Computed values

## HgZnO$_{2}$ (I4$_{1}$/amd)
PBEsol results
cell volume: 194.5 Å³
number of formula units Z: 4